Formula & Symmetry & Method & Electrical resistivity at 300 K [μΩ cm] \\
\hline
Zn$_3$Sc & P6$_3$/mmc & r2SCAN meta-GGA & 22 \\